Computed values

- (10-11) Ga8GePt6 surface [R-3], 11.8 Å thick: BEEF-vdW N(E) within ~0.2 eV of EF 0.340 states/eV per atom
- GaIn6Sb7 [R3m]: DFT-r2SCAN mass density 5.566 g/cm³, average nearest-neighbor distance 2.798 Å, a-axis lattice constant 4.596 Å, c-axis length 78.83 Å, ⟨d⟩ from the Sb site to its 4 NNs 2.815 Å
- CaMgPb2Sr2 [P21/c], (2+2) SL: DFT-PBEsol E_form -0.6 eV/atom
- BeHfPt5 [P4/mmm]: DFT-r2SCAN E_form -0.9 eV/atom
- silver metaphosphate [P21/c], point defect S_O, at (0.12, 0.49, 0.67), Wyckoff 4e, for the growth condition that minimizes the defect's E_f: r2SCAN with HSE06 band edges ΔHf (EF = E_VBM + Eg/2) 0.45 eV
- At6F3La2Y [Cm]: BEEF-vdW theoretical E_gap 1.9 eV
- LaZn5 on AlGaN2(0001): DFT-r2SCAN energy per unit interface area 1.11 J/m^2
- ordered Na0.375Li0.625Cl [R-3m]: DFT-r2SCAN shortest Li–Cl distance 2.58 Å, shortest Na–Cl distance 2.73 Å
- PtSnZn [F-43m]: DFT-r2SCAN interband imaginary permittivity ε″ at 3 eV 6.3, interband imaginary permittivity ε″ at 5 eV 3.8
- Ag2AlCuIn2Mg6 [P4/mmm]: DFT-r2SCAN bulk modulus K 59 GPa
- Cu4SnTe4 [I-42m]: DFT-PBEsol E_form 0.0 eV/atom
- cubic Pt (111) grown on orthorhombic ZrO2 (110): r2SCAN+rVV10 (remark: this method failed a lab check: work of separation) W_sep 1.70 J/m^2
- anti-Ruddlesden-Popper Ba4OSb2 [I4/mmm]: HSE06+SOC conductivity-to-relaxation-time ratio (undoped, a direction, 600 K) 0.00046 ×10¹⁸ per Ω m s, conductivity-to-relaxation-time ratio (undoped, a direction, 900 K) 0.017 ×10¹⁸ per Ω m s, intrinsic σ/τ along c at 600 K 7.2e-05 ×10¹⁸ per Ω m s, intrinsic σ/τ along c at 900 K 0.0029 ×10¹⁸ per Ω m s
- BeCo2Fe3 [P4/mmm]: DFT-r2SCAN E_form -0.1 eV/atom
- amorphous Si33S67: r2SCAN+rVV10 (remark: a learned potential made the glass) electronic dielectric constant εel 3.52, static relative permittivity 4.82
- CuNSZr [R-3m]: DFT-r2SCAN wavenumber of the most intense infrared band 474 cm^-1, intensity of the strongest infrared line 2625 km/mol, sum of infrared (IR) band intensities 4547 km/mol, highest infrared-active longitudinal optical mode frequency 654 cm^-1
- R-3m RbLaS2(0001) on P43212 SiO2(100): r2SCAN+rVV10 with HSE06 band edges valence band lineup (RbLaS2 measured from SiO2) 1.70 eV, conduction band lineup (RbLaS2 measured from SiO2) -2.46 eV
- hexagonal Hf3Al3C5 (0001) grown on tetragonal TeO2 (101): r2SCAN+rVV10 (remark: this method failed a lab check: work of separation) W_sep 2.72 J/m^2
- HfMg5Rh6 [Cmmm]: DFT-r2SCAN absorption cross section per unit volume of a small sphere in water from 400 to 700 nm 21 μm²/μm³, absorption cross section per unit volume of a small sphere in water from 700 to 1350 nm 6.8 μm²/μm³
- CuTa2 [I4/mmm]: PET-OMat-S (machine-learned potential) (remark: doubtful: the cell is unstable against strain in DFT) C11 242.6 GPa, C12 124.1 GPa, C13 141.4 GPa, C33 219.6 GPa, C44 59.19 GPa
- HfZrBi [Pnma], Mg substituting for Bi, 1 in 8: DFT-HSE06 substitution energy 2.1 eV
- Ni2CoMn3(PO4)6 [P1]: r2SCAN+U C24 -14.6 GPa, C25 4.6 GPa, C26 -22.4 GPa, C34 -11.5 GPa, C35 -13.2 GPa, C36 -10.0 GPa
- HfNiC2 [P4/nmm]: DFT-r2SCAN bulk modulus K 248 GPa
- InW3 [P4/mmm]: r2SCAN+SOC N(E) within ~0.2 eV of EF 0.533 states/eV per atom